{"formula": "Ca2MgAu2", "sg": "P4/mbm", "xc": "r2SCAN", "number of electrons in occupied 5d states per Au atom": 9.9, "Au 5d-band center vs. EF (occupied states) [eV]": -4.93}
{"formula": "Pd2LaSi", "sg": "Pnma, #62", "xc": "r2SCAN", "number of electrons in occupied 5d states per La atom": 2.1, "La 5d-band center vs. EF (occupied states) [eV]": -2.92, "number of electrons in occupied 4f states per La atom": 0.2, "La 4f-band center vs. EF (occupied states) [eV]": -2.49, "number of electrons in occupied 4d states per Pd atom": 9.2, "Pd 4d-band center vs. EF (occupied states) [eV]": -3.60}
{"formula": "NiYSb", "sg": "P63/mmc, #194", "xc": "r2SCAN", "number of electrons in occupied 5p states per Sb atom": 3.9, "Sb 5p-band center vs. EF (occupied states) [eV]": -3.59}
{"formula": "Bi3PoCl7", "sg": "P3m1, #156", "xc": "r²SCAN+rVV10", "number of electrons in occupied 6s states per Bi atom": 2.0, "bismuth 6s band centre (filled states only, valence band top at zero) [eV]": -9.57, "number of electrons in occupied 6p states per Bi atom": 2.0, "number of electrons in occupied 6p states per Po atom": 4.1, "polonium 6p band centre (filled states only, valence band top at zero) [eV]": -0.97, "number of electrons in occupied 3p states per Cl atom": 5.4}
{"formula": "WIn2NaF8", "sg": "C2/m, #12", "xc": "r²SCAN+U", "number of electrons in occupied 2p states per F atom": 5.6, "fluorine 2p band centre (filled states only, valence band top at zero) [eV]": -6.22}
{"formula": "Li4P3", "sg": "Pnma, #62", "xc": "r2SCAN", "number of electrons in occupied 3p states per P atom": 4.1, "P 3p-band center vs. EF (occupied states) [eV]": -2.95}
{"formula": "InMg3", "sg": "I4/mmm, #139", "xc": "r2SCAN", "number of electrons in occupied 5s states per In atom": 1.7, "In 5s-band center vs. EF (occupied states) [eV]": -5.67, "number of electrons in occupied 5p states per In atom": 3.6, "In 5p-band center vs. EF (occupied states) [eV]": -2.63}
{"formula": "GaCu6Si", "sg": "Pmm2, #25", "xc": "r2SCAN", "number of electrons in occupied 3p states per Si atom": 3.4, "Si 3p-band center vs. EF (occupied states) [eV]": -4.47}
{"formula": "Heusler MnCo2Sb", "xc": "r2SCAN", "number of electrons in occupied 3d states per Co atom": 8.0, "Co 3d-band center vs. EF (occupied states) [eV]": -2.25, "number of electrons in occupied 3d states per Mn atom": 5.7, "Mn 3d-band center vs. EF (occupied states) [eV]": -2.74, "number of electrons in occupied 5s states per Sb atom": 1.5, "Sb 5s-band center vs. EF (occupied states) [eV]": -11.31}
{"formula": "SnAg2Mg3", "sg": "P4/mmm, #123", "xc": "r2SCAN", "number of electrons in occupied 4d states per Ag atom": 9.9, "Ag 4d-band center vs. EF (occupied states) [eV]": -5.44, "number of electrons in occupied 5s states per Sn atom": 1.8, "Sn 5s-band center vs. EF (occupied states) [eV]": -7.21, "number of electrons in occupied 5p states per Sn atom": 3.4, "Sn 5p-band center vs. EF (occupied states) [eV]": -3.09}
{"formula": "Tl(HF)2(AsF6)", "sg": "C2/m", "xc": "r2SCAN", "number of electrons in occupied 4p states per As atom": 0.9, "arsenic 4p band centre (filled states only, valence band top at zero) [eV]": -5.61, "number of electrons in occupied 1s states per H atom": 0.3, "hydrogen 1s band centre (filled states only, valence band top at zero) [eV]": -6.08, "number of electrons in occupied 2p states per F atom": 5.5, "fluorine 2p band centre (filled states only, valence band top at zero) [eV]": -2.89}
{"formula": "Eu3(BH4)3(BO3)", "sg": "Cmc21", "xc": "r2SCAN", "number of electrons in occupied 2p states per B atom": 2.3, "boron 2p band centre (filled states only, valence band top at zero) [eV]": -6.22, "number of electrons in occupied 2p states per O atom": 4.8, "oxygen 2p band centre (filled states only, valence band top at zero) [eV]": -6.15}
{"formula": "TiPbF5", "sg": "C2/c, #15", "xc": "r²SCAN+U", "number of electrons in occupied 6s states per Pb atom": 1.9, "lead 6s band centre (filled states only, valence band top at zero) [eV]": -6.83, "number of electrons in occupied 6p states per Pb atom": 0.6, "lead 6p band centre (filled states only, valence band top at zero) [eV]": -6.27, "number of electrons in occupied 3d states per Ti atom": 1.9, "titanium 3d band centre (filled states only, valence band top at zero) [eV]": -3.39}
{"formula": "UGaI6", "sg": "C2/m, #12", "xc": "r²SCAN+rVV10", "number of electrons in occupied 4s states per Ga atom": 1.7, "gallium 4s band centre (filled states only, valence band top at zero) [eV]": -4.10, "number of electrons in occupied 4p states per Ga atom": 1.4, "number of electrons in occupied 6d states per U atom": 2.5, "number of electrons in occupied 5f states per U atom": 2.9, "uranium 5f band centre (filled states only, valence band top at zero) [eV]": -1.03}
{"formula": "AuFr2Br7", "sg": "I4/mmm, #139", "xc": "r²SCAN+rVV10", "number of electrons in occupied 5d states per Au atom": 9.2, "gold 5d band centre (filled states only, valence band top at zero) [eV]": -3.78, "number of electrons in occupied 4p states per Br atom": 5.3, "bromine 4p band centre (filled states only, valence band top at zero) [eV]": -1.63}
{"formula": "VSnNaO5", "sg": "C2/c, #15", "xc": "r2SCAN", "number of electrons in occupied 2p states per O atom": 4.9, "oxygen 2p band centre (filled states only, valence band top at zero) [eV]": -2.23}